DFT-HSE06 gives RbTi4O8 [Cm] a calculated E_g (direct) of 1.20 eV.